Simulation summary

compound & space group & case & method & trap level E_t − E_v (0/-) [eV] & trap depth E_c − E_t (0/-) [eV] \\
\hline
CuP₂Se & Pbca & copper monovacancy & r2SCAN+rVV10 with HSE06 band edges & 0.06 & 1.40 \\